Computed values

According to r²SCAN, Ti₆Mn₉BeGa₂ (space group C2, #5) has a rigidity modulus of 73 GPa and a modulus of elasticity of 169 GPa.
According to HSE06+D3, AgC₆F₅ (pentafluorophenylsilver) (space group Cmcm, #63) has a distance from fluorine to the furthest atom in its first coordination sphere of 1.345 Å.
At the r2SCAN+rVV10 level, LiPbLaSe₃ (space group P2₁/m, #11) shows a shortest Li–Se distance of 2.53 Å, a shortest Pb–Se distance of 2.95 Å and a shortest La–Se distance of 3.05 Å.
According to r2SCAN+rVV10, the 121Sb Mössbauer spectrum of Y₄SiSbSe₂ (space group P2/m, #10) has a chemical isomer shift of antimony with respect to InSb of 1.60 mm/s, an e²qQ for Sb of -0.89 mm/s, a principal component of the electric field gradient at the antimony site of 2.02 ×10²¹ V/m² and an electric field gradient asymmetry η at the antimony nucleus of 0.49.
At the r2SCAN shifted to the HSE06 gap level, Rb₂UO₂F₄ (space group C2/m, #12) shows a lowest photon energy with direct absorption coefficient α_dir ≥ 1 μm⁻¹ of 6.12 eV, a calculated onset energy in excess of the band gap Eg of 1.12 eV, a lowest photon energy with direct absorption coefficient α_dir ≥ 10 μm⁻¹ of 6.49 eV, an α at 589 nm (direct transitions only) of 0.00 per μm and an ideal solar conversion efficiency of a 0.5 micron thick PV cell without phonon-assisted absorption of 0.0 %.
According to band alignment (HSE06, as a correction to r2SCAN), the (010) CaMgGaTaO₆ surface (space group Pc, #7) (against: SiC) (remark: about 1.4 eV less on a face of like energy) has an Ev(cubic SiC) − Ev at the HSE06 level of 2.25 eV.
According to r²SCAN, Ba₃Sr₃Mn₄Cr₂O₁₈ (space group P321, #150) (remark: the magnetic order is undecided) has a max. atomic moment of 2.40 Bohr magnetons, a Js of 0.12 T and a magnetic energy difference ΔE = E_other − EFM (lowest-energy other order) of -99 meV per magnetic atom.
According to r²SCAN, Nd₃Ga (space group Pm-3m, #221) has a principal component of the electric field gradient at the gallium site of 0.00 ×10²¹ V/m².
At the GGA-PBEsol level, La₂NiSn (space group R3m, #160) shows a minimum optical phonon frequency ω_min at the Γ point (imaginary modes negative) of 74.18 cm⁻¹.
According to r²SCAN, YB3O6 (space group Ibam) has an electron mass parallel to the c-axis of 0.81 m_0, an effective electron mass in the a direction of 1.4 m_0 and an electron effective mass me* along the b direction of 1.4 m_0.
According to r2SCAN+rVV10, K₂BaCdAs₂ (space group Pmc2₁, #26) has a principal component of the electric field gradient at the barium site of 6.97 ×10²¹ V/m², an electric field gradient asymmetry η at the barium nucleus of 0.09, a magnitude of e²qQ/h at the Ba site of 39.8 MHz, a maximum barium nuclear quadrupole resonance (NQR) frequency of 19.9 MHz, a principal component of the electric field gradient at the cadmium site of -5.35 ×10²¹ V/m² and an electric field gradient asymmetry η at the cadmium nucleus of 0.54.
According to r²SCAN, high-temperature LaIr₂Si₂ has a rigidity modulus of 69.9 GPa, a modulus of elasticity of 185 GPa, a Poisson's ratio of 0.32, a ρ_calc of 10.9 g/cm³, a bulk modulus under hydrostatic loading of 176 GPa and a universal anisotropy of 0.15.
At the HSE level, the Hf(Li) defect in antifluorite lithium oxide (site fraction 1/32) (remark: doubtful: it includes the strain energy of another functional's geometry) shows an energy of substitution of 6.6 eV.
According to r²SCAN, RhSnSbO6 (space group P42nm) has a Rh-projected mean phonon frequency of 264 cm⁻¹, a Sn-projected mean phonon frequency of 214 cm⁻¹, a Sb-projected mean phonon frequency of 238 cm⁻¹ and an O-projected mean phonon frequency of 487 cm⁻¹.
According to r2SCAN+rVV10, the V(S)⁰ defect in CsEuSiS₄ (space group P2₁2₁2₁, #19) (4a position, fractional coordinates 0.07, 0.75, 0.86, sulfur-rich environment) has an unrelaxed formation energy E_f of 2.03 eV and a change in net magnetic moment of 2 Bohr magnetons.
According to r²SCAN, LaCoNi₄ (space group Cmmm, #65) has a ρ_calc of 8.42 g/cm³.
According to r²SCAN, GdWO₄Cl (space group C2/m, #12) (remark: without LO-TO splitting) has an ω_max(Γ) of 996 cm⁻¹.
According to GGA-PBEsol, V2WMo (space group Fm-3m) (at 1.5 GPa) has a minimum optical phonon frequency ω_min at the Γ point (imaginary modes negative) of 197.5 cm⁻¹.
According to r²SCAN, HfMn₂B₂ (space group I4/mmm, #139) has a real part ε1 of the complex permittivity for 633 nm light of 11 and an ε″(633 nm) of 28.
According to PET-MAD, on structures that it relaxed and DFT didn't, the (110) Mo₃Si₄ surface (space group I4/mmm, #139) (remark: on (110), next to Mo) has an energy barrier for H₂O(ads) dissociation from a machine learning force field (MLFF), with structures optimised by the same model of 0.82 eV, a MLIP transition-state energy for H₂O dissociation on MLIP-relaxed structures of -0.15 eV and a machine-learned force field (MLFF) energy of side-by-side H₂O dissociation products at MLFF-optimized geometries of -1.44 eV.
At the r²SCAN level, In₂CrNpO₈ (space group Cmmm, #65) shows a hull distance of 50 meV atom⁻¹, an E_coh per atom of 5.21 eV atom⁻¹, a ρ_calc of 7.26 g/cm³ and an E_form (SOC) of -2.282 eV atom⁻¹.
According to r2SCAN+rVV10 with HSE06 band edges, ScPd₃(111)/SiO₂(101) (P4₁2₁2) (remark: this method failed a lab check: a barrier's change between two metals on one substrate) has a Schottky barrier to the conduction band of 3.14 eV and a Schottky barrier to the valence band of 4.42 eV.
At the r²SCAN level, Zr₇O₈N₄ (space group P-1, #2) shows a ΔEf of -3.0 eV atom⁻¹.
According to r²SCAN, HfZr5Zn4 (space group P4/mmm) has an ε2^inter(0.5 eV) of 53, an ε2^inter(0.75 eV) of 51, an ε2^inter(1 eV) of 32, an ε2^inter(1.25 eV) of 24, an ε2^inter(1.5 eV) of 24 and an ε2^inter(2 eV) of 25.